Computed values

formula, symmetry, theory, remark, total magnetic moment [μB/formula unit]
Ti2Fe2Pt2GaAl, P-4m2, DFT-r2SCAN, -, 0.00
hexagonal Mo2O3, #182, r2SCAN+U, -, 0.00
Ni2AlGe3, C2221, DFT-r2SCAN, -, 0.00
Ra5Sb4Te3, C2/m, r2SCAN+rVV10, -, 0.00
V2Pt2Se5Te3, P3m1, r2SCAN+SOC, another spin order may be lower, 2.6
orthorhombic TlCuZrTe3, #63, r2SCAN+rVV10, -, 0.00
CaLaVO4, Aem2, DFT-r2SCAN, another spin order may be lower, 2.00
cubic Be32Se31I, #215, DFT-r2SCAN, -, 0.00
hexagonal ZrTcP, #189, DFT-r2SCAN, -, 0.00
orthorhombic CaSiP2, #43, DFT-r2SCAN, -, 0.00
orthorhombic Mn4Pd3Ni, #69, BEEF-vdW, another spin order may be lower, 17.45
CuNi2CrO6, R3, r2SCAN+U, -, 3.0
rhombohedral CoTiAs2O6, #146, r2SCAN+U, -, 0.00
NaTi2O4, P1, DFT-r2SCAN, the magnetic order is undecided, 1.00
Cr3NbO8, P2, r2SCAN+U, -, 7.00
monoclinic CrMoF7, #15, r2SCAN+U+rVV10, -, 0.00
tetragonal CrZrHfN3, #107, WC, another spin order may be lower, 2.47
tetragonal Ni9Al2Sn, #123, DFT-r2SCAN, -, 2.09
orthorhombic Cr5FeIr6, #71, DFT-r2SCAN, -, 0.00
CaAu, Pnma, DFT-PBE, -, 0.00
monoclinic HgP, #12, r2SCAN+rVV10, -, 0.00
monoclinic CdZn(OH)4, #9, r2SCAN+D4, -, 0.00
hexagonal CuZn, #187, r2SCAN+rVV10, -, 0.00
triclinic Ni3RhIr, #2, DFT-r2SCAN, -, 3.68
tetragonal FeIn2S4, #121, LDA+SOC, other calculations of this phase find no net moment, 4.00
cubic FeNi3S4, #215, r2SCAN+rVV10, doubtful, 0.20
orthorhombic K2MgFeF6, #71, r2SCAN+U, the magnetic order is undecided, 0.00
orthorhombic RhFe, #65, vdW-DF2, another spin order may be lower, 3.38
Y3Ge6N11, P4bm, DFT-r2SCAN, -, 0.00
CsB4O6, Pbam, DFT-r2SCAN, -, 0.00
tetragonal Si2H6S, #109, r2SCAN+D4, -, 0.00
orthorhombic ScRh2Sn2, #59, DFT-r2SCAN, -, 0.00